[r2SCAN] Ge1 Ir2 Mg2 (P4/mbm, No. 127): iridium 5d density of states at the Fermi energy per eV per iridium atom = 0.71, germanium 4s density of states at the Fermi energy per eV per germanium atom = 0.078, germanium 4p density of states at the Fermi energy per eV per germanium atom = 0.43
[r2SCAN+rVV10] C2H2N8O3Pb (C2/c, No. 15): Pb a-axis RMS displacement at 298 K = 0.104 Å, b-axis RMS displacement of Pb at 298 K = 0.122 Å, Pb c-axis RMS displacement at 298 K = 0.115 Å, C a-axis RMS displacement at 298 K = 0.089 Å, b-axis RMS displacement of C at 298 K = 0.125 Å, C c-axis RMS displacement at 298 K = 0.088 Å